DFT results

orthorhombic TiRhSi (Pnma) was studied in r²SCAN, where its E_f equals -1.0 eV per atom.
Within PBE+D3(BJ), a two-dimensional (2D) nanosheet of monoclinic ordered Mo0.5W0.5S2 (C2/m) (1 layer) is found to have an E_f of -0.9 eV per atom.
In the lab, Na2S (Fm-3m) shows a formation enthalpy of -372.4 kJ/mol (298 K). hexagonal Na2S (sodium sulphide) (P-62m) was studied in r²SCAN, where its E_f equals -1.2 eV per atom.
In experiments on TlI (Cmcm), the formation enthalpy is -123.8 kJ/mol (298 K). orthorhombic TlI (thallium(I) iodide) (Cmcm) was studied in PET-OMat-S (machine-learned potential) (remark: doubtful: it includes the strain energy of another functional's geometry), where its E_f equals -0.8 eV per atom.
rhombohedral Li5DyS4 (R3m) was studied in r²SCAN, where its E_f equals -1.7 eV per atom.
Within PBEsol, Ti3HgN (Pm-3m) is found to have an E_f of -1.0 eV per atom.
Within r2SCAN+U, hexagonal RaMnO3 (P63/mmc) is found to have an E_f of -2.5 eV per atom.
cubic LiSr2MnH6 (Fm-3m) was studied in r2SCAN+rVV10, where its E_f equals -0.5 eV per atom.
rhombohedral CsClF2 (R-3m) was studied in HSE06, where its E_f equals -1.7 eV per atom.
rhombohedral CsBaLuF6 (R3) was studied in r²SCAN, where its E_f equals -3.9 eV per atom.
TbPt2Ge (Pnma) was studied in PBE, where its E_f equals -1.0 eV per atom.
RaAcIrPt (P3m1) was studied in PBEsol, where its E_f equals -0.5 eV per atom.
orthorhombic KBiO3 (potassium bismuthate) (Cmcm) was studied in r²SCAN, where its E_f equals -1.3 eV per atom.
Within r²SCAN, tetragonal SrPd2Al2 (I4/mmm) is found to have an E_f of -0.7 eV per atom.
hexagonal Sc3Hf (P63/mmc) was studied in PBE, where its E_f equals 0.0 eV per atom.
Within r²SCAN, hexagonal TiPdGe (P-62m) is found to have an E_f of -0.7 eV per atom.